{"formula": "orthorhombic BaNiO2", "sg": "Cmcm", "case": "element: Ni", "xc": "PBEsol+U+V", "average Hubbard interaction ⟨U⟩ by the linear-response (LR) method [eV]": 10.12, "mean linear-response V (metal–ligand) [eV]": 1.05, "PBEsol+U+V d-orbital weight at the VBM [%]": 10}
{"formula": "brucite MgH2O2", "case": "+3% (0001) biaxial strain, out-of-plane dimension fixed", "xc": "HSE06@PBE", "calculated E_gap [eV]": 6.05}
{"formula": "6H-SiC", "case": "ε_biax = -1.2% in the (11-20) plane", "xc": "GFN1-xTB (tight binding)", "calculated lowest direct bandgap [eV]": 2.990, "measured": "unstrained SiC (cubic, F-43m): smallest direct gap = 6.0 eV (300 K)"}
{"formula": "tetragonal Pd2Hg", "sg": "I41/amd", "xc": "r2SCAN+rVV10", "average volume per atom [Å³/atom]": 16.3}
{"formula": "cubic Li2CrO4", "sg": "Fd-3m", "xc": "DFT (r2SCAN)", "total magnetic moment per atom [μB/atom]": 0.00}
{"formula": "WSe2 with Nb impurities at 10^20.7 cm⁻³, grown at 1100 °C under conditions corresponding to 0.5 on a scale from anion-poor (0) to anion-rich (1)", "xc": "r2SCAN", "log₁₀ of the free-hole density nh in cm⁻³": 20.70, "acceptor level above the valence band maximum [eV]": 0.0823, "μ − μ_sat [eV]": -0.265}
{"formula": "Cd2HgTe3", "sg": "I-4m2", "case": "(100) surface, 7.1 Å film", "xc": "DFT-PBE", "valence band maximum below the vacuum level [eV]": 5.17}
{"formula": "tetragonal Mg2ZnGa2", "sg": "I4/mmm", "xc": "r2SCAN, from the optical spectrum", "plasma frequency of the Drude term [eV]": 8.13}
{"formula": "monoclinic LiSb5S8", "sg": "C2/m", "xc": "a learned potential, harmonic, on a structure that the potential relaxed and DFT didn't", "MLIP-predicted lowest ω_opt(Γ) (< 0 if imaginary) [cm⁻¹]": -45, "maximum phonon frequency at Γ from a machine-learned interatomic potential (no NAC) [cm⁻¹]": 418, "minimum phonon frequency over cell-doubling q-points with a machine-learned interatomic potential (negative values denote imaginary frequencies) [cm⁻¹]": -104, "wavenumber of the largest imaginary mode from a machine-learned force field (written as negative, 0 if absent) [cm⁻¹]": -104, "highest phonon frequency from a machine-learned interatomic potential [cm⁻¹]": 430}
{"formula": "NaCl-type LaS", "case": "ε_biax = -2.4% in the (001) plane", "xc": "PET-OMat-S (machine-learned potential)", "softest optical mode frequency at q = 0 (negative if unstable) [cm⁻¹]": 242.5}
{"formula": "rhombohedral Lu3YN4", "sg": "R-3m", "xc": "hybrid DFT (HSE06)", "calculated lowest direct bandgap [eV]": 1.57}
{"formula": "trigonal CuSb2Te2I", "sg": "P-3m1", "xc": "DFT (r2SCAN)", "calculated density [g/cm3]": 6.08, "formation energy ΔEcp relative to the most competing phases [meV atom⁻¹]": 85, "cohesive energy [eV/atom]": 2.55, "electronic density of states at the Fermi level N(EF) [per eV per atom]": 0.46}
{"formula": "rhombohedral CsH3", "sg": "R3m", "xc": "r2SCAN+rVV10", "calculated E_gap [eV]": 3.46}
{"formula": "ZrTiN2", "sg": "P4/mmm", "xc": "DFT-PBEsol", "bulk modulus [GPa]": 276}
{"formula": "Na2Li7As3", "sg": "P4/mmm", "xc": "DFT (r2SCAN)", "ΔHf [eV/atom]": -0.73}
{"formula": "hcp Ti", "case": "ε_biax = -3.6% in the (0001) plane", "xc": "WC", "ρ0λ along c [10⁻¹⁶ Ω m²]": 9.457}